When LaRhPdSnSb (P4/nmm) is calculated with DFT (r2SCAN), the enthalpy of formation is -0.92 eV per atom.